## O₆₃.₆₄Zr₁₈.₁₈Al₁₈.₁₈ glass, Pt atom occupying an Al site, ⟨…⟩ over sites
HSE06 results
remark: this method failed its lab check; a learned potential made the glass
transition level ε(+1/0) measured from the VBM: 2.30 eV
transition level ε(+1/0) measured down from the CBM: 2.97 eV
transition level ε(0/−1) measured from the VBM: 2.18 eV
transition level ε(0/−1) measured down from the CBM: 3.09 eV
transition level ε(−1/−2) measured from the VBM: 4.15 eV
transition level ε(−1/−2) measured down from the CBM: 1.12 eV